tetragonal V3Pd2 in I4/mmm, no. 139; DFT (r2SCAN); imaginary part of the dielectric constant due to interband transitions at 0.5 eV 108; imaginary part of the dielectric constant due to interband transitions at 0.75 eV 70; imaginary part of the dielectric constant due to interband transitions at 1 eV 45; imaginary part of the dielectric constant due to interband transitions at 1.25 eV 41; imaginary part of the dielectric constant due to interband transitions at 1.5 eV 40; imaginary part of the dielectric constant due to interband transitions at 2 eV 32